Simulation summary

R8 germanium by PET-MAD-S 1.6 (machine-learned potential) => unit cell volume (hexagonal axes) 502.5 Å³, number of atoms in the cell 24
orthorhombic K$_2$Li$_2$BaNiAs$_2$S$_2$ (space group Pmma) by r²SCANh => unit cell volume 473.0 Å³, number of atoms in the cell 20
Sc5BiSb3Te (space group Cm) by r²SCAN => unit cell volume 517.3 Å³, number of formula units Z 2
trigonal ordered Mg$_{0.5}$Cd$_{0.5}$Se (space group P3m1) by PBEsol+D3 => unit cell volume 105.7 Å³, number of atoms in the cell 4